DFT results

CHGNet 0.3.0+D3(BJ) (machine-learned potential) gives ordered CdTe0.75S0.25 (space group P-43m) a conventional cell volume of 256.9 Å³ and a number of atoms in the cell of 8.